DFT results

With HSE06 hybrid DFT, we obtain for KAlO2 [I-42d] a unit-cell volume (Z = 4) of 231.5 Å³. Calculations on tin hafnium zirconium oxide (Sn2HfZrO6) [P4/mmm, no. 123] with DFT (PBEsol) yield a unit cell volume of 138.8 Å³, a number of formula units Z of 1 and a volume per atom of 13.88 Å³. Calculations on strontium hafnium oxide (SrHfO3) [Imma, no. 74] with DFT (PBEsol) yield a unit cell volume (20 atoms) of 270.2 Å³. Calculations on MgY2Ag [P4/mmm] with r2SCAN meta-GGA yield a unit-cell volume of 102.6 Å³ and a number of atoms in the cell of 4. Calculations on Sr2LiAl7 intermetallic [P-4m2, no. 115] with DFT-LDA yield a conventional cell volume (10 atoms) of 211.7 Å³. Calculations on CdHgSSe [R3m, no. 160] with DFT (PBEsol) yield a volume of the conventional unit cell (hexagonal axes) of 321.4 Å³, a number of atoms in the cell of 12 and a volume per atom of 26.78 Å³. Calculations on RhPt2Cu [Pmmm] with r2SCAN meta-GGA yield a unit cell volume (4 atoms) of 56.23 Å³. Calculations on Ba2CdSeO6 [Fm-3m, no. 225] with SCAN yield a unit-cell volume (40 atoms) of 547.2 Å³. Calculations on ordered Ge0.5Si0.5O2 [Cmmm, no. 65] with rigid-ion Morse (force field) yield a cell volume of 106.4 Å³ and a number of atoms in the cell of 12. With DFT (PBE), we obtain for Co2B [I4/mcm] a cell volume V of 104.5 Å³ and a number of formula units Z of 4. Calculations on copper indium iridium oxide (CuInIr4O8) [F-43m, no. 216] with MACE-MPA-0 (machine-learned potential) yield a cell volume V of 693.3 Å³ and a number of formula units Z of 4. Calculations on TaBi2SbO10 [P4mm, no. 99] with DFT (PBEsol) yield a unit-cell volume (14 atoms) of 290.7 Å³. With DFT (PBEsol), we obtain for B6P [R-3m] a unit cell volume (hexagonal axes, 42 atoms) of 364.2 Å³ and a volume per atom of 8.671 Å³. With r2SCANh, we obtain for lutetium gold tantalum oxide (Lu12AuTa3O28) [P2, no. 3] a volume of the conventional unit cell (Z = 1) of 555.7 Å³. Calculations on HgTlInPbBr4 [Cm, no. 8] with PBEsol+D3(BJ) (remark: doubtful: it relaxed to a cell whose proportions differ from the given one's by over 8%) yield a conventional cell volume (16 atoms) of 473.0 Å³. With DFT-LDA, we obtain for antiperovskite Sr3NSb [Pm-3m, no. 221] a unit-cell volume (5 atoms) of 131.5 Å³. With r2SCAN0, we obtain for CeIr2 [Fd-3m] a volume of the conventional unit cell (24 atoms) of 442.6 Å³. With r2SCAN meta-GGA, we obtain for NaAlSiS4 [I-4, no. 82] a unit-cell volume of 330.4 Å³ and a number of atoms in the cell of 14. Calculations on molybdenum cobalt phosphide (MoCoP) [P-62m, no. 189] with r2SCAN meta-GGA yield a conventional cell volume of 107.7 Å³, a number of formula units Z of 3 and a volume per atom of 11.96 Å³. Calculations on BaTiIrGa [F-43m] with DFT-LDA yield a volume of the conventional unit cell (16 atoms) of 296.7 Å³. Calculations on Cu2SiTe3 [Imm2, no. 44] with SevenNet-l3i5 (machine-learned potential) yield a cell volume (12 atoms) of 319.4 Å³ and a volume per atom of 26.62 Å³. Calculations on indium gallium antimonide (In5GaSb6) [P3m1, no. 156] with PET-OMat-S (machine-learned potential) yield a volume of the conventional unit cell of 426.1 Å³ and a number of formula units Z of 1. Calculations on lithium copper indium selenide (LiCuIn2Se4) [I-42m, no. 121] with HSE06 hybrid DFT yield a cell volume of 407.2 Å³ and a number of formula units Z of 2. Calculations on cobalt gallium oxide (CoGaO3) [P63/mmc, no. 194] with DFT (PBEsol) yield a unit cell volume of 95.94 Å³ and a number of atoms in the cell of 10. With N12, we obtain for HfCdZn4 intermetallic [P4/mmm, no. 123] a cell volume (6 atoms) of 98.65 Å³. With PET-OMat-S (machine-learned potential), we obtain for Na3Ba3As2Bi [P-62m, no. 189] a unit cell volume of 297.0 Å³, a number of atoms in the cell of 9 and a volume per atom of 33.00 Å³. Calculations on AsSeI [P21/c, no. 14] with r2SCAN+D4 yield a unit cell volume (12 atoms) of 370.4 Å³. With RPBE, we obtain for TiMoGeSi3 [C2] a unit-cell volume (12 atoms) of 175.7 Å³. With r2SCAN+rVV10, we obtain for GaBN2 [Pmma, no. 51] a unit cell volume of 93.09 Å³ and a number of atoms in the cell of 8. Calculations on LaSc2Ga2 intermetallic [I4/mmm, no. 139] with r2SCAN meta-GGA yield a cell volume of 242.4 Å³ and a number of atoms in the cell of 10. Calculations on silver indium sulfide (AgInS2) [R3m, no. 160] with r2SCAN meta-GGA yield a cell volume (hexagonal axes) of 263.0 Å³, a number of formula units Z of 3 and a volume per atom of 21.92 Å³. With DFT (PBEsol), we obtain for Rb2Sc2Bi2S [I4/mmm] a volume of the unit cell (14 atoms) of 449.3 Å³ and a volume per atom of 32.09 Å³.